Computed values

Calculations on AlB₂Ga₂P₅ (Cm, No. 8) with r²SCAN yield an average bond length from Al to its 4 closest atoms of 2.335 Å and an average bond length from B to its 4 closest atoms of 2.043 Å.